crystal, space group, case, theory, electronic specific heat coefficient [mJ/(mol K²)]
Au3VTe4, P-42m, -, PBEsol+DMFT, 7.056
Rh2Sc3Zn, "P4/mmm, No. 123", -, PBEsol+DMFT, 6.294
CNNbTa, "R3m, No. 160", -, PBEsol+DMFT, 2.756
MoTe4V, "P-3m1, No. 164", "+2% biaxial strain in the (0001) plane, other dimensions held", PBEsol+DMFT, 21.834
S3SeSnTi, "Pm, No. 6", at 2 GPa, PBEsol+DMFT, 2.916
Co2NiIn2, R3m, -, PBEsol+DMFT, 102.75
ordered Nb3Se0.75S0.25, "Fm-3, No. 202", -, PBEsol+DMFT, 7.544
CoFeTiV, "F-43m, No. 216", +1.6% biaxial strain in the (001) plane, PBEsol+DMFT, 34.124
MoRu, "Pmma, No. 51", -, PBEsol+DMFT, 6.508
TiZn, "P4/mmm, No. 123", -, PBEsol+DMFT, 7.382
Co3Rh2Ru2, "Cm, No. 8", -, PBEsol+DMFT, 60.263
S4Se2V2W, "P3m1, No. 156", -, PBEsol+DMFT, 26.406
ZrPdSi, Pnma, at 4 GPa, PBEsol+DMFT, 0.507
Al2FeMnPd2Ti2, "P-4m2, No. 115", -, PBEsol+DMFT, 22.448
Co4Rh, "I4/m, No. 87", -1% biaxial strain in the (001) plane, PBEsol+DMFT, 63.95
Si6V2W, "C222, No. 21", -, PBEsol+DMFT, 12.438
MoS3Sr, "Pm-3m, No. 221", -, PBEsol+DMFT, 7.990
Co7Pd, "P-6m2, No. 187", +1% biaxial strain in the (10-10) plane, PBEsol+DMFT, 138.80
PtRh2Sc3, "P4/mmm, No. 123", -, PBEsol+DMFT, 8.478
Co3Si2, R-3m, on the lattice of Co3Ge2, PBEsol+DMFT, 34.190
TaNiCo4, F-43m, -, PBEsol+DMFT, 69.36
MgVBr6, R-3, -3% biaxial strain in the (0001) plane, PBEsol+DMFT, 67.552
AgCo7, "P-6m2, No. 187", -, PBEsol+DMFT, 203.12
Ag3Ni3Ru2, "Pmm2, No. 25", -, PBEsol+DMFT, 82.64
Co3Ga2V, "P4/mmm, No. 123", -, PBEsol+DMFT, 13.458
ScCo2In, Cmmm, -, PBEsol+DMFT, 2.228
Se3SnTeV, "Pm, No. 6", -, PBEsol+DMFT, 17.250
N4Ti3Y, "P63/mmc, No. 194", -, PBEsol+DMFT, 8.528
GeRu5Sc6, "Immm, No. 71", -, PBEsol+DMFT, 9.58
Al6NbTi, "Cmme, No. 67", at 8 GPa, PBEsol+DMFT, 6.264
Au2Ni2W, "C2/m, No. 12", -, PBEsol+DMFT, 4.345
layered perovskite O4Sr2V, -, "+3% biaxial strain in the (001) plane, other dimensions held", PBEsol+DMFT, 40.215